r2SCAN with spin–orbit coupling gives orthorhombic CsYZnO3 (Cmcm) a valence-band spin splitting Δv of 0.00 meV, a valence-band linear Rashba/Dresselhaus spin-splitting coefficient of 0.00 eV Å, a spin-orbit-induced spin splitting in the conduction band of 0.00 meV and a conduction-band spin-splitting coefficient α of 0.00 eV Å.
r2SCAN with spin–orbit coupling gives Ba5Bi2O9(O2) (C2) a valence-band spin splitting Δv of 0.00 meV and a spin-orbit-induced spin splitting in the conduction band of 0.00 meV.
r2SCAN with spin–orbit coupling gives hexagonal LiI (P63/mmc) a valence-band spin splitting Δv of 0.00 meV, a valence-band linear Rashba/Dresselhaus spin-splitting coefficient of 0.00 eV Å, a spin-orbit-induced spin splitting in the conduction band of 0.00 meV and a conduction-band spin-splitting coefficient α of 0.00 eV Å.
r2SCAN with spin–orbit coupling gives monoclinic Rb2CeO3 (C2/m) a valence-band spin splitting Δv of 0.00 meV, a valence-band linear Rashba/Dresselhaus spin-splitting coefficient of 0.00 eV Å, a spin-orbit-induced spin splitting in the conduction band of 0.00 meV and a conduction-band spin-splitting coefficient α of 0.00 eV Å.
r2SCAN with spin–orbit coupling predicts that K3Bi2ScSe6 (C2/m) has a valence-band spin splitting Δv of 0.00 meV, a valence-band linear Rashba/Dresselhaus spin-splitting coefficient of 0.00 eV Å, a spin-orbit-induced spin splitting in the conduction band of 0.00 meV and a conduction-band spin-splitting coefficient α of 0.00 eV Å.
r2SCAN with spin–orbit coupling predicts that trigonal Rb3Ag(SeO4)2 (P-3m1) has a valence-band spin splitting Δv of 0.00 meV, a valence-band linear Rashba/Dresselhaus spin-splitting coefficient of 0.00 eV Å, a spin-orbit-induced spin splitting in the conduction band of 0.00 meV and a conduction-band spin-splitting coefficient α of 0.00 eV Å.
r2SCAN with spin–orbit coupling predicts that monoclinic RhBrCl2 (C2/m) has a valence-band spin splitting Δv of 0.00 meV, a valence-band linear Rashba/Dresselhaus spin-splitting coefficient of 0.00 eV Å, a spin-orbit-induced spin splitting in the conduction band of 0.00 meV and a conduction-band spin-splitting coefficient α of 0.00 eV Å.
r2SCAN with spin–orbit coupling gives C7H9Br4NTi (Aea2) a valence-band spin splitting Δv of 14 meV, a valence-band linear Rashba/Dresselhaus spin-splitting coefficient of 0.15 eV Å and a spin-orbit-induced spin splitting in the conduction band of 8 meV.
r2SCAN with spin–orbit coupling predicts that orthorhombic Rb2GeAs2 (Ibam) has a valence-band spin splitting Δv of 0.00 meV, a valence-band linear Rashba/Dresselhaus spin-splitting coefficient of 0.00 eV Å, a spin-orbit-induced spin splitting in the conduction band of 0.00 meV and a conduction-band spin-splitting coefficient α of 0.00 eV Å.
r2SCAN with spin–orbit coupling gives Cs3Cu3As2 (R-3m) a valence-band spin splitting Δv of 0.00 meV, a valence-band linear Rashba/Dresselhaus spin-splitting coefficient of 0.00 eV Å, a spin-orbit-induced spin splitting in the conduction band of 0.00 meV and a conduction-band spin-splitting coefficient α of 0.00 eV Å.
r2SCAN with spin–orbit coupling predicts that triclinic C14H18Br2I2N2 (P-1) has a valence-band spin splitting Δv of 0.00 meV, a valence-band linear Rashba/Dresselhaus spin-splitting coefficient of 0.00 eV Å, a spin-orbit-induced spin splitting in the conduction band of 0.00 meV and a conduction-band spin-splitting coefficient α of 0.00 eV Å.
r2SCAN with spin–orbit coupling predicts that tetragonal Li2SrSiS4 (I-42m) has a valence-band spin splitting Δv of 0.00 meV and a spin-orbit-induced spin splitting in the conduction band of 0.00 meV.
r2SCAN with spin–orbit coupling predicts that NaLi3TiSe4 (P-43m) has a valence-band spin splitting Δv of 0.00 meV, a valence-band linear Rashba/Dresselhaus spin-splitting coefficient of 0.07 eV Å and a spin-orbit-induced spin splitting in the conduction band of 0.00 meV.
r2SCAN with spin–orbit coupling gives monoclinic AgSc(SO4)2 (C2/m) a valence-band spin splitting Δv of 0.00 meV, a valence-band linear Rashba/Dresselhaus spin-splitting coefficient of 0.00 eV Å, a spin-orbit-induced spin splitting in the conduction band of 0.00 meV and a conduction-band spin-splitting coefficient α of 0.00 eV Å.
r2SCAN with spin–orbit coupling gives RbLiAc2O4 (Cmcm) a valence-band spin splitting Δv of 0.00 meV, a valence-band linear Rashba/Dresselhaus spin-splitting coefficient of 0.00 eV Å, a spin-orbit-induced spin splitting in the conduction band of 0.00 meV and a conduction-band spin-splitting coefficient α of 0.00 eV Å.
r2SCAN with spin–orbit coupling gives monoclinic Cu2HgSiTe2Se2 (C2) a valence-band spin splitting Δv of 8 meV, a valence-band linear Rashba/Dresselhaus spin-splitting coefficient of 0.77 eV Å, a spin-orbit-induced spin splitting in the conduction band of 0.00 meV and a conduction-band spin-splitting coefficient α of 0.25 eV Å.
r2SCAN with spin–orbit coupling predicts that rhombohedral CsRb2Np3O12 (R-3m) has a valence-band spin splitting Δv of 0.00 meV, a valence-band linear Rashba/Dresselhaus spin-splitting coefficient of 0.00 eV Å, a spin-orbit-induced spin splitting in the conduction band of 0.00 meV and a conduction-band spin-splitting coefficient α of 0.00 eV Å.
r2SCAN with spin–orbit coupling predicts that trigonal CsLaSnI6 (P312) has a valence-band spin splitting Δv of 56 meV and a spin-orbit-induced spin splitting in the conduction band of 57 meV.
r2SCAN with spin–orbit coupling predicts that tetragonal FrLiCdPo2 (I-4m2) has a valence-band spin splitting Δv of 1 meV, a valence-band linear Rashba/Dresselhaus spin-splitting coefficient of 0.11 eV Å, a spin-orbit-induced spin splitting in the conduction band of 2 meV and a conduction-band spin-splitting coefficient α of 0.36 eV Å.
r2SCAN with spin–orbit coupling gives C6H14N2O9 (C2/c) a valence-band spin splitting Δv of 0.00 meV, a valence-band linear Rashba/Dresselhaus spin-splitting coefficient of 0.00 eV Å, a spin-orbit-induced spin splitting in the conduction band of 0.00 meV and a conduction-band spin-splitting coefficient α of 0.00 eV Å.
r2SCAN with spin–orbit coupling predicts that cubic LiNbIrIn (F-43m) has a valence-band spin splitting Δv of 84 meV, a spin-orbit-induced spin splitting in the conduction band of 0.00 meV and a conduction-band spin-splitting coefficient α of 0.06 eV Å.
r2SCAN with spin–orbit coupling predicts that cubic LiTiIrSi (F-43m) has a valence-band spin splitting Δv of 14 meV, a valence-band linear Rashba/Dresselhaus spin-splitting coefficient of 0.14 eV Å and a spin-orbit-induced spin splitting in the conduction band of 0.00 meV.
r2SCAN with spin–orbit coupling predicts that triclinic C4H3Cl4O4Rb (P-1) has a valence-band spin splitting Δv of 0.00 meV, a valence-band linear Rashba/Dresselhaus spin-splitting coefficient of 0.00 eV Å, a spin-orbit-induced spin splitting in the conduction band of 0.00 meV and a conduction-band spin-splitting coefficient α of 0.00 eV Å.
r2SCAN with spin–orbit coupling gives monoclinic K3H5P4O14 (C2/c) a valence-band spin splitting Δv of 0.00 meV, a valence-band linear Rashba/Dresselhaus spin-splitting coefficient of 0.00 eV Å, a spin-orbit-induced spin splitting in the conduction band of 0.00 meV and a conduction-band spin-splitting coefficient α of 0.00 eV Å.
r2SCAN with spin–orbit coupling gives orthorhombic Ag8SiS6 a valence-band spin splitting Δv of 0.00 meV, a valence-band linear Rashba/Dresselhaus spin-splitting coefficient of 0.10 eV Å and a spin-orbit-induced spin splitting in the conduction band of 0.00 meV.
r2SCAN with spin–orbit coupling predicts that monoclinic SrGeV2O8 (C2/m) has a valence-band spin splitting Δv of 0.00 meV, a valence-band linear Rashba/Dresselhaus spin-splitting coefficient of 0.00 eV Å, a spin-orbit-induced spin splitting in the conduction band of 0.00 meV and a conduction-band spin-splitting coefficient α of 0.00 eV Å.
r2SCAN with spin–orbit coupling gives KAg3S2 (Fd-3m) a valence-band spin splitting Δv of 0.00 meV, a valence-band linear Rashba/Dresselhaus spin-splitting coefficient of 0.00 eV Å, a spin-orbit-induced spin splitting in the conduction band of 0.00 meV and a conduction-band spin-splitting coefficient α of 0.00 eV Å.
r2SCAN with spin–orbit coupling gives InSb2S4Cl (C2/m) a valence-band spin splitting Δv of 0.00 meV, a valence-band linear Rashba/Dresselhaus spin-splitting coefficient of 0.00 eV Å, a spin-orbit-induced spin splitting in the conduction band of 0.00 meV and a conduction-band spin-splitting coefficient α of 0.00 eV Å.
r2SCAN with spin–orbit coupling gives rhombohedral SrCaIn4O8 (R3m) a valence-band spin splitting Δv of 12 meV, a valence-band linear Rashba/Dresselhaus spin-splitting coefficient of 0.09 eV Å and a spin-orbit-induced spin splitting in the conduction band of 0.00 meV.
r2SCAN with spin–orbit coupling gives orthorhombic Ca3B2N4 (Immm) a valence-band spin splitting Δv of 0.00 meV, a valence-band linear Rashba/Dresselhaus spin-splitting coefficient of 0.00 eV Å, a spin-orbit-induced spin splitting in the conduction band of 0.00 meV and a conduction-band spin-splitting coefficient α of 0.00 eV Å.
r2SCAN with spin–orbit coupling predicts that tetragonal NH4OCN (P4/nmm) has a valence-band spin splitting Δv of 0.00 meV, a valence-band linear Rashba/Dresselhaus spin-splitting coefficient of 0.00 eV Å, a spin-orbit-induced spin splitting in the conduction band of 0.00 meV and a conduction-band spin-splitting coefficient α of 0.00 eV Å.
r2SCAN with spin–orbit coupling gives monoclinic LiThBr5 (C2/c) a valence-band spin splitting Δv of 0.00 meV, a valence-band linear Rashba/Dresselhaus spin-splitting coefficient of 0.00 eV Å, a spin-orbit-induced spin splitting in the conduction band of 0.00 meV and a conduction-band spin-splitting coefficient α of 0.00 eV Å.